{"compound": "monoclinic InAlPSb", "space_group": "Pm", "method": "hybrid DFT (HSE06)", "mean distance from Al to its 4 nearest neighbours [Å]": 2.536}